Simulation summary

Formula & Space group & System & Theory & Lowest zone-center optical phonon frequency (negative if imaginary) [cm^-1] \\
\hline
Sc$_{3}$CoIn$_{2}$ & P4/mmm, #123 & -2.4% (110) biaxial strain & PET-OMat-S (machine-learned potential) & 71.83 \\
HfTiZn & P4/nmm & - & MACE-MPA-0 (machine-learned potential) & 79.82 \\